Calculations on rhombohedral Mg₄Pt₂Ag in R3̄m, No. 166 with r2SCAN yield a unit cell volume (hexagonal axes) of 377.9 Å³ and a number of atoms in the cell of 21.